SrMnSn [P4/nmm]
functional: r2SCAN meta-GGA
elastic shear modulus: 30 GPa
tensile modulus: 73 GPa

Ir<sub>2</sub>MnHf<sub>4</sub> [R-3m]
functional: r2SCAN meta-GGA
elastic shear modulus: 71.9 GPa
tensile modulus: 190 GPa
negative ratio of transverse to axial strain: 0.32
density: 14.7 g/cm³
bulk modulus of elasticity: 177 GPa
universal anisotropy index A^U: 0.64

SrPF [Cmcm]
functional: r2SCAN meta-GGA
elastic shear modulus: 34.5 GPa
tensile modulus: 86.9 GPa
negative ratio of transverse to axial strain: 0.26
density: 3.97 g/cm³
bulk modulus of elasticity: 60.1 GPa
universal anisotropy index A^U: 0.20

PdSc3O6 [R-3]
functional: r2SCAN meta-GGA
elastic shear modulus: 69.3 GPa
tensile modulus: 184 GPa
negative ratio of transverse to axial strain: 0.33
density: 4.69 g/cm³
bulk modulus of elasticity: 176 GPa
universal anisotropy index A^U: 0.13

CoFeAs [F-43m]
functional: r2SCAN meta-GGA
elastic shear modulus: 63 GPa
tensile modulus: 169 GPa

Hf2NiAl8 [P4/mmm]
functional: r2SCAN meta-GGA
elastic shear modulus: 72.4 GPa
tensile modulus: 180 GPa
negative ratio of transverse to axial strain: 0.24
density: 5.88 g/cm³
bulk modulus of elasticity: 117 GPa
universal anisotropy index A^U: 0.07

InPd<sub>2</sub>Zr<sub>2</sub> [P4<sub>2</sub>/mnm]
functional: r2SCAN meta-GGA
elastic shear modulus: 46.4 GPa
tensile modulus: 125 GPa
negative ratio of transverse to axial strain: 0.35
density: 8.80 g/cm³
bulk modulus of elasticity: 139 GPa
universal anisotropy index A^U: 0.09

Na<sub>2</sub>CsAsO<sub>4</sub> [I-42m]
functional: r²SCAN+rVV10
elastic shear modulus: 20 GPa
tensile modulus: 54 GPa

AlCoO<sub>3</sub> [R-3]
functional: r²SCAN+U
elastic shear modulus: 161 GPa
tensile modulus: 401 GPa
negative ratio of transverse to axial strain: 0.25
density: 5.21 g/cm³
bulk modulus of elasticity: 262 GPa
universal anisotropy index A^U: 0.15

RhKRb<sub>2</sub>F<sub>6</sub> [Fm-3m]
functional: r2SCAN meta-GGA
elastic shear modulus: 16.7 GPa
tensile modulus: 44.4 GPa
negative ratio of transverse to axial strain: 0.33
density: 4.02 g/cm³
bulk modulus of elasticity: 42.6 GPa
universal anisotropy index A^U: 4.6
experimental value: density 4.01 g/cm³ (elpasolite, powder)

C<sub>4</sub>H<sub>24</sub>B<sub>2</sub>MgN<sub>4</sub> [P2<sub>1</sub>2<sub>1</sub>2]
functional: r²SCAN+rVV10
elastic shear modulus: 7.7 GPa
tensile modulus: 20.0 GPa
negative ratio of transverse to axial strain: 0.30
density: 1.10 g/cm³
bulk modulus of elasticity: 16.2 GPa
universal anisotropy index A^U: 0.59

InAu<sub>2</sub>Tb [Fm-3m]
functional: r2SCAN meta-GGA
elastic shear modulus: 23.7 GPa
tensile modulus: 66.1 GPa
negative ratio of transverse to axial strain: 0.39
density: 13.2 g/cm³
bulk modulus of elasticity: 103 GPa
universal anisotropy index A^U: 1.0

K2CdCr2O8·2H2O [P-1]
functional: r2SCAN meta-GGA
elastic shear modulus: 17.1 GPa
tensile modulus: 44.3 GPa
negative ratio of transverse to axial strain: 0.30
density: 3.09 g/cm³
bulk modulus of elasticity: 34.0 GPa
universal anisotropy index A^U: 1.3

IrFe<sub>2</sub> [I4/mmm]
functional: r2SCAN meta-GGA
elastic shear modulus: 103 GPa
tensile modulus: 268 GPa

NiCrAs [P-62m]
functional: r2SCAN meta-GGA
elastic shear modulus: 67.7 GPa
tensile modulus: 175 GPa
negative ratio of transverse to axial strain: 0.29
density: 7.62 g/cm³
bulk modulus of elasticity: 138 GPa
universal anisotropy index A^U: 0.05

Al<sub>3</sub>GaSr<sub>4</sub> [Pmm2]
functional: r2SCAN meta-GGA
elastic shear modulus: 17.5 GPa
tensile modulus: 44.2 GPa
negative ratio of transverse to axial strain: 0.26
density: 3.14 g/cm³
bulk modulus of elasticity: 30.2 GPa
universal anisotropy index A^U: 1.1